Simulation summary

We ran DFT (r2SCAN) on tetragonal MgAgZn2 (I4/mmm, No. 139) and found that its conventional cell volume is 128.2 Å³ and its number of formula units Z is 2.